aluminum indium gallium antimonide (AlInGa₂Sb₄) (space group Pm)
functional: DFT (PBE)
unit-cell volume (8 atoms): 253.0 Å³

MgAl₂GeN₄ (space group I4̄2m)
functional: AM05
unit cell volume: 178.8 Å³
number of formula units Z: 2

Pt-Ni-Cu-Co compound PtNi₂CuCo₄ (space group P4mm)
functional: DFT (PBEsol)
cell volume V (8 atoms): 90.10 Å³
volume per atom: 11.26 Å³

lutetium gold oxide (LuAuO₂) (space group R3̄m)
functional: hybrid DFT (HSE06)
cell volume V (hexagonal axes, 12 atoms): 189.5 Å³

Dy-Ni-Tl compound Dy₄NiTl (space group F4̄3m)
functional: DFT (r2SCAN)
volume of the unit cell (Z = 16): 2463 Å³
volume per atom: 25.66 Å³

rutile MgF2 (space group P42/mnm)
functional: PET-MAD-S 1.6+D3(BJ) (machine-learned potential)
unit cell volume (6 atoms): 64.16 Å³

Ir3Se4 (space group R-3m)
functional: rev-vdW-DF2
cell volume V (hexagonal axes, 21 atoms): 421.3 Å³
volume per atom: 20.06 Å³

HfBe2 (space group P6/mmm)
functional: HISS
unit cell volume (3 atoms): 39.23 Å³
volume per atom: 13.08 Å³

mercury copper phosphide (Hg₂CuP) (space group Cmcm)
functional: DFT (PBEsol)
volume of the conventional unit cell (Z = 4): 302.3 Å³

Ga₃Al₂P₂Sb₃ (space group R3m)
functional: PET-OMat-S (machine-learned potential)
cell volume V (hexagonal axes): 780.3 Å³
number of atoms in the cell: 30
volume per atom: 26.01 Å³

Hg3ZnTe4 (space group Pmm2)
functional: Stillinger-Weber (force field)
unit cell volume: 258.2 Å³
number of atoms in the cell: 8

RbBaIrH6 (space group R-3m)
functional: DFT (r2SCAN)
unit-cell volume (hexagonal axes): 833.8 Å³
number of formula units Z: 6

hafnium zirconium silicide (HfZrSi) (space group P4/nmm)
functional: HISS
unit cell volume (Z = 2): 115.0 Å³

ordered Si₀.₅Sn₀.₅ (space group P6₃mc)
functional: DFT (r2SCAN)
cell volume (4 atoms): 108.7 Å³
volume per atom: 27.16 Å³

La2YSb2 (space group P4/mbm)
functional: DFT (r2SCAN)
unit cell volume (Z = 2): 319.3 Å³

antiferrodistortive ETO
functional: MACE-MPA-0 (machine-learned potential)
conventional cell volume (20 atoms): 243.6 Å³
volume per atom: 12.18 Å³